formula & symmetry & method & result \\
\hline
RbAuBr$_{2}$ (rubidium gold bromide) & R$\bar{3}$m & r2SCAN+rVV10 & energy above the convex hull 164 meV/atom; cohesive energy 2.84 eV/atom; volumetric mass density 3.84 g/cc; E$_{form}$ (SOC) -0.912 eV/atom \\
SrCa12Mg6 & R-3 & DFT-r2SCAN & energy above the convex hull 86 meV/atom; cohesive energy 1.93 eV/atom; volumetric mass density 1.71 g/cc \\